Simulation summary

Crystal & Space group & Method & Result \\
\hline
LiAgCl₂ & P4/mmm & PBE & volume of the unit cell 76.23 Å³; number of atoms in the cell 4 \\
Au₂Cu₂In₃Sn & Pmm2 & PBE & cell volume V (8 atoms) 162.4 Å³ \\
GdScO₂ & R3̄m & r2SCAN & volume of the conventional unit cell (hexagonal axes) 208.6 Å³; number of formula units Z 3 \\
Sc₄SnBi & Imma & r2SCAN & unit cell volume 580.5 Å³; number of formula units Z 4 \\
ZnGa2Se2Te2 & C2 & SevenNet-l3i5 (machine-learned potential) & unit-cell volume 401.2 Å³; number of atoms in the cell 14 \\
Si₅C₃Ge₂ & I4̄m2 & HSE06 & unit cell volume (20 atoms) 278.1 Å³ \\
Cu₂TlSe₂ & I4/mmm & MACE-MPA-0 (machine-learned potential) & cell volume V 217.5 Å³; number of atoms in the cell 10; volume per atom 21.75 Å³ \\
Pt₂Zn₃ & Fdd2 & r2SCAN & unit cell volume (40 atoms) 571.6 Å³ \\